{"formula": "⅓ Br + ⅓ CN + ⅓ I on Si(111) at −2% strain", "xc": "LDA", "ΔE_graft [eV per site]": -0.514, "electron affinity [eV]": 5.88}
{"formula": "⅓ H + ⅓ N + ⅓ OH on the C face of 3C-SiC(111) at −0.5% strain", "xc": "PBEsol", "ΔE_graft [eV per site]": 0.0655}